First-principles data

crystal  space group  theory  remark  result
ZrTi3O8  P2/m  PBEsol  -  unit cell volume (12 atoms) 130.9 Å³; volume per atom 10.91 Å³
RbCo2P2  I4/mmm  HSE06  -  unit cell volume 181.9 Å³; number of atoms in the cell 10; volume per atom 18.19 Å³
tetragonal RuIn2  No. 123  MACE-MPA-0 (machine-learned potential)  -  unit cell volume (3 atoms) 64.87 Å³
orthorhombic CaIBr  No. 62  r2SCAN+rVV10  -  unit-cell volume 450.0 Å³; number of atoms in the cell 12
orthorhombic CSiGe2  No. 31  PBEsol  -  unit cell volume (Z = 2) 129.3 Å³
Mg2C  Fm-3m  PBEsol  -  conventional cell volume 159.5 Å³; number of atoms in the cell 12
rock-salt SnSb  No. 225  LDA  -  cell volume (Z = 4) 219.5 Å³
tetragonal Ta2NbIr  No. 123  PBEsol  -  volume of the conventional unit cell 66.05 Å³; number of formula units Z 1
hexagonal Mo3ReS8  No. 187  PBE+D3(BJ)  -  cell volume (12 atoms) 205.2 Å³; volume per atom 17.10 Å³
hexagonal Zr4AuAlN2  No. 187  r2SCAN+SOC  -  cell volume V 131.4 Å³; number of atoms in the cell 8; volume per atom 16.43 Å³
CeIn3  Pm-3m  r2SCAN+rVV10  -  volume of the unit cell (4 atoms) 101.6 Å³; volume per atom 25.40 Å³
BiCu3Ni4O12  Im-3  r2SCAN+U  -  unit cell volume (40 atoms) 378.8 Å³
tetragonal TiNb4BeZn2  No. 140  PBEsol  -  volume of the unit cell (32 atoms) 489.6 Å³; volume per atom 15.30 Å³
cubic K2TiPoO6  No. 225  SCAN  -  unit cell volume (40 atoms) 514.1 Å³; volume per atom 12.85 Å³
orthorhombic SnGe2Pb2  No. 44  SevenNet-0 (machine-learned potential)  doubtful: it relaxed to a cell whose proportions differ from the given one's by over 8%  unit-cell volume (Z = 4) 678.3 Å³
trigonal ordered Hg0.5Zn0.5Se  No. 156  SevenNet-l3i5 (machine-learned potential)  -  unit-cell volume 108.6 Å³; number of atoms in the cell 4